Rb<sub>2</sub>HgCdCl<sub>6</sub> [I4/m]
functional: r²SCAN+rVV10
electric field gradient (EFG) V<sub>zz</sub> at rubidium nuclei: -2.47 ×10²¹ V/m²
quadrupole asymmetry parameter for rubidium: 0.00
absolute value of eQV_zz/h at the rubidium nucleus: 7.96 MHz
highest nuclear quadrupole resonance frequency of rubidium: 3.98 MHz
electric field gradient (EFG) V<sub>zz</sub> at cadmium nuclei: -0.29 ×10²¹ V/m²
quadrupole asymmetry parameter for cadmium: 0.14

CaMgMo2N6 [P1]
functional: r2SCAN
electron effective mass m*: 0.83 mₑ

Mg2AgAl2 [C2/m]
functional: r2SCAN
width of the hyperbolic frequency range: 0.00 eV
average interband ε₂ between 800 and 2500 nm: 43

MgHf<sub>3</sub>Co<sub>4</sub> [R-3m]
functional: r²SCAN + SOC
MAE per unit volume: 0.65 MJ/m³
MCA energy: 0.12 meV per magnetic atom
magnetic anisotropy field H<sub>K</sub>: 8.0 T
magnetic hardness parameter √(K/(μ₀M_s²)): 4.40
theoretical maximum energy product: 8 kJ/m³
spin contribution to the magnetization: 0.21 T

KLi<sub>2</sub>F<sub>3</sub> [Immm], ε<sub>biax</sub> = -1.6% in the (010) plane
functional: rSCAN
theoretical min. direct gap: 8.123 eV

MgNiGaO4 [Imma], -0.5% biaxial strain in the (100) plane
functional: r2SCAN
magnetization M: 0.14 μB/atom

SrAl<sub>2</sub>As<sub>2</sub>O<sub>7</sub> [R32]
functional: r2SCAN
NLO coefficient d<sub>powder</sub>: 1.10 pm/V
maximum SHG coefficient d for parallel pump and harmonic polarizations: 1.60 pm/V
nonlinear optical Miller delta δ<sub>M</sub>: 0.151 pm/V

CaPbTe<sub>2</sub>(1 0 0) surface [I4<sub>1</sub>/amd]
functional: r²SCAN+rVV10
surface ionization energy: 4.79 eV

Ba2InGa3Sn4 [P-4m2]
functional: r2SCAN
average QTAIM charge of Ba: 1.29 e
average QTAIM charge of In: -0.11 e
average QTAIM charge of Ga: -0.22 e
average QTAIM charge of Sn: -0.45 e

ScHfRuIr [F-43m]
functional: r2SCAN
reflectivity at 450 nm: 40 %
reflectivity at 550 nm: 46 %
reflectivity at 633 nm: 53 %
reflectivity at 650 nm: 55 %

Fm-3m TiN(100) on Fm-3m BaF2(110)
functional: r²SCAN+rVV10
remark: this method failed a lab check: work of separation
work per unit area to separate the interface into two free surfaces: 0.588 J/m²

CsUVO<sub>6</sub>(0 0 1) surface [P2<sub>1</sub>/c], O-terminated, with O and U beneath
functional: r2SCAN
surface energy γ: 0.61 J/m²